DFT results

When La8Sn5Bi [I-4] is calculated with r2SCAN, the magnetic moment per formula unit is 0.00 μB. We ran r2SCAN on Au₃CaCuSi₄Y₃ [C2/m] and found that its total spin moment is 0.00 μB per formula unit. We ran r2SCAN on Cr2Si [Immm] and found that its net magnetic moment is 1.99 μB per formula unit. We ran r2SCAN+U+rVV10 on Ti3SnO8 [Cmmm] and found that its net magnetic moment is 0.00 μB/formula unit. When HfO₁₂Sc₂SrY₂ [Cm] is calculated with r2SCAN, the net magnetic moment is 0.00 μB per formula unit. When NbWS [P4/nmm] is calculated with r2SCAN+rVV10, the total spin moment is 0.00 μB per formula unit. When O₆ScTi₂Y [P2₁/c] is calculated with PBEsol (remark: another spin order may be lower), the total magnetic moment is 1.99 μB per formula unit. We ran WC on Heusler Co2MnGa [Fm-3m] and found that its total magnetic moment per formula unit is 4.08 μB. We ran r2SCAN on Pd5AuSn2 [Cmmm] and found that its total moment μ_tot is 0.00 μB per formula unit. When AlBi₂Cs₃ [C2/m] is calculated with r2SCAN+rVV10, the magnetic moment is 0.00 μB per formula unit. When Sb₃TeTh₄ [Cmmm] is calculated with r2SCAN, the net moment per formula unit is 0.00 μB. When Gd₂OSe₂ [Pnma] is calculated with PBEsol (remark: other calculations of this phase find no net moment), the magnetic moment is 14.0 μB/formula unit. We ran r2SCAN+rVV10 on Hf₃OZn [Cmcm] and found that its total magnetic moment per formula unit is 0.00 μB. We ran r2SCAN+rVV10 on F₂O₁₀Si₄V₃ [C2/m] and found that its total magnetic moment per formula unit is 0.00 μB. When K₂Te₃Th [C2/m] is calculated with HSE06, the magnetic moment is 0.00 μB per formula unit. We ran r2SCAN+rVV10 on NiCo3Se8 [C2/m] and found that its magnetic moment per formula unit is 0.00 μB. When PtZnSn [F-43m] is calculated with r2SCAN, the total magnetic moment is 0.00 μB/formula unit. We ran r2SCAN on MgO₃Pb [R3c] and found that its total magnetic moment is 0.00 μB per formula unit. When CuNd₂O₄ [I4/mmm] is calculated with HSE06 (remark: other calculations of this phase find no net moment), the net moment is 5.66 μB/formula unit. We ran r2SCAN on AgNb₃O₁₁Sr₃ [Cmc2₁] and found that its magnetic moment is 0.00 μB/formula unit. We ran PBEsol on SrGdZn2Ga2 [P-3m1] (remark: another spin order may be lower) and found that its total spin moment is 7.00 μB/formula unit. We ran SCAN on AlMn₆Sn [P6̄m2] (remark: not the ground state) and found that its magnetic moment is 18.51 μB per formula unit. We ran PBE on MoTe₂V [P3̄m1] (remark: doubtful; another spin order may be lower) and found that its total spin moment per formula unit is 1.00 μB. We ran r2SCAN on BaK₂SiTe₄ [P4̄2₁c] and found that its net magnetic moment is 0.00 μB per formula unit.